We ran a thermal average over PBEsol's bands (fitted to HSE06's, with spin-orbit coupling) on BeGeN2 in Pna21 and found that its hole transport effective mass m*σ from HSE06 bands is 1.248 m0.